LDA run on Pd5In (P-6m2) finished: cell volume (6 atoms) = 90.50 Å³, volume per atom = 15.08 Å³
PBEsol run on BaPt2In2 (I4/mmm) finished: volume of the unit cell (Z = 2) = 236.3 Å³
rSCAN run on YFeGa (P4/nmm) finished: cell volume V (6 atoms) = 113.2 Å³
HSEsol run on CuB2PS6 (C2) finished: unit-cell volume = 323.0 Å³, number of formula units Z = 2, volume per atom = 16.15 Å³
GFN1-xTB (tight binding) run on SiGe (P3m1) finished: unit cell volume = 185.3 Å³, number of formula units Z = 4
CHGNet 0.3.0+D3(BJ) (machine-learned potential) run on rhombohedral tungsten disulphide finished: volume of the conventional unit cell (hexagonal axes) = 159.2 Å³, number of formula units Z = 3
r2SCAN run on Li2TaNbO6 (R3) finished: volume of the unit cell (hexagonal axes) = 316.2 Å³, number of formula units Z = 3
r2SCAN run on TiFeAs (I4/mmm) finished: volume of the unit cell = 173.0 Å³, number of formula units Z = 4